Computed values

DFT (r2SCAN) gives tetragonal Al2Be9P8 (space group P-4) a cell volume of 278.5 Å³ and a number of atoms in the cell of 19.